| crystal | symmetry | method | shear modulus μ [GPa] | modulus of elasticity [GPa] | Poisson coefficient | theoretical density [g/cc] | bulk modulus B [GPa] | universal anisotropy factor A<sub>U</sub> |
|---|---|---|---|---|---|---|---|---|
| La<sub>3</sub>Pd<sub>4</sub>Al<sub>2</sub> | No. 12 | r2SCAN | 22.2 | 61.1 | 0.38 | 7.36 | 84.4 | 0.71 |